DFT results

Ba<sub>2</sub>CuGa<sub>7</sub> (P-4m2, tetragonal) by r2SCAN meta-GGA => mean Bader charge on barium atoms 1.20 e, mean Bader charge on copper atoms -0.32 e, mean Bader charge on gallium atoms -0.30 e
CrNi6Ir (I4/mmm) by r2SCAN meta-GGA => mean Bader charge on chromium atoms 0.98 e, mean Bader charge on nickel atoms -0.02 e, mean Bader charge on iridium atoms -0.85 e
TiCoRhSn (F-43m, cubic) by r2SCAN meta-GGA => mean Bader charge on titanium atoms 1.42 e, mean Bader charge on cobalt atoms -0.29 e, mean Bader charge on rhodium atoms -1.30 e, mean Bader charge on tin atoms 0.17 e
RbSbCl<sub>6</sub> (C2/c, monoclinic) by r2SCAN+rVV10 => mean Bader charge on rubidium atoms 0.89 e, mean Bader charge on antimony atoms 2.36 e, mean Bader charge on chlorine atoms -0.54 e
MgFe<sub>2</sub>SnO<sub>6</sub> (R3, rhombohedral) by r2SCAN+U => mean Bader charge on magnesium atoms 1.76 e, mean Bader charge on iron atoms 1.91 e, mean Bader charge on tin atoms 2.54 e, mean Bader charge on oxygen atoms -1.35 e
Sn<sub>4</sub>Sb<sub>3</sub> (R-3m, rhombohedral) by r2SCAN+rVV10 => mean Bader charge on tin atoms 0.33 e, mean Bader charge on antimony atoms -0.44 e
ScRu6As4 (P-6m2) by r2SCAN meta-GGA => mean Bader charge on scandium atoms 1.67 e, mean Bader charge on ruthenium atoms -0.13 e, mean Bader charge on arsenic atoms -0.23 e
BiRuO<sub>4</sub> (Pc, monoclinic) by r2SCAN meta-GGA => mean Bader charge on bismuth atoms 2.06 e, mean Bader charge on ruthenium atoms 2.08 e, mean Bader charge on oxygen atoms -1.04 e